zinc-blende CuBr: calculated and measured properties

Formation energy: experiment: -104.6 kJ/mol, or -0.5421 eV/atom (formation enthalpy, 298 K); -25.3 kcal/mol, or -0.549 eV/atom (formation enthalpy, 298 K) | calculated: DFT-r2SCAN -0.33 eV/atom; PW91 -0.299 eV/atom; r2SCAN0 -0.596 eV/atom; BLYP -0.343 eV/atom; vdW-DF2 -0.372 eV/atom; DFT (LDA) -0.465 eV/atom; vdW-DF3-opt2 -0.243 eV/atom; DFT-PBE -0.244 eV/atom; PBE0 -0.52 eV/atom; DFT-HSE06 -0.513 eV/atom; MACE-MPA-0 (machine-learned potential) -0.372 eV/atom; rVV10 -0.233 eV/atom; r2SCANh -0.442 eV/atom; OFR2 -0.253 eV/atom
Band gap: experiment: 3.05 eV (zinc blende, 298 K); 3.08 eV (γ, 0 K, direct); 3.07 eV (zinc blende, 0 K, direct); 2.94 eV (cubic, 293 K) | calculated: DFT-PBEsol 0.43 eV; GW (G₀W₀@HSE06) 2.31 eV; revPBE+U 1.44 eV; MS0 0.84 eV; PBE+SOC 0.40 eV; GW (G₀W₀@PBEsol) 1.19 eV; DFT-HSE06 2.19 eV; DFT (LDA) 0.37 eV; PBE0 2.42 eV; GW (G₀W₀@LDA) 1.38 eV; rSCAN 0.85 eV; DFT-PBE 0.41 eV; DD-r2SCANH with spin-orbit coupling 2.64 eV; PBEsol-1/2, on the r2SCAN structure 2.33 eV
Entropy at 300 K: experiment: 96.1 J/(mol K) (standard entropy, cubic, 298 K) | calculated: DFT-PBEsol 88.28 J/(K mol CuBr)